Simulation summary

| crystal | space group | system | theory | result |
|---|---|---|---|---|
| Fe1 Ni8 S8 | Fm-3m, #225 | double counting: fixed, kelvin: 600 | PBEsol+DMFT at 600 K with a fixed double counting | magnetic-ion share of the DMFT DOS at the gap edge where that share is smaller (0 if gapless or if a wide band sets the gap) 0.0 %; electronic heat capacity coefficient by DMFT 61 mJ/(mol K²) |
| Bi4 Ni4 Sc3 Y1 | P-43m, #215 | - | PET-OMAD-S (machine-learned potential) | isotropically averaged linear thermal expansion coefficient (TEC) at 300 K 12.03 ppm/°C; mode-averaged Grüneisen parameter at T = 300 K 1.721; heat capacity C_p at 300 K 289.9 J/(mol K); entropy at 298.15 K 421.1 J/(mol K) |